Calculated properties

Formula  Symmetry  Functional  Splitting between the spin-up and spin-down conduction band minima [eV]  Energy separation to the next conduction band at the CBM [eV]  Smallest energy separation to the next band among states near the valence band maximum [eV]  Minimum eigenvalue of the hole effective-mass tensor [mₑ]  Hole effective mass in the heaviest direction [mₑ]  Energy separation between the VBM and the opposite-spin valence band edge [eV]
α-MgH2  P42/mnm  a calculation of effective masses (r²SCAN on HSE06's structure, without spin-orbit coupling)  0.00  0.51  0.76  0.99  6.64  0.00